Calculated properties

Q: What does r²SCAN+U+rVV10 give for NH4MnCl3 in No. 14?
A: The volume is 15 Å³ per atom.

Q: What does DFT-HSE06 give for Ba2TlSbO6 in No. 87 (at 12 gigapascals)?
A: The volume is 14 Å³ per atom.